First-principles data

HSE06 hybrid DFT gives YAgPb2S4 [P2/m] (on the lattice of YAgSn2S4) a calculated min. direct gap of 1.892 eV.
HSE06 hybrid DFT gives RhPd2Sn [P4/mmm] (on the lattice of RhNi2Sn) a calculated E_g of 0.00 eV.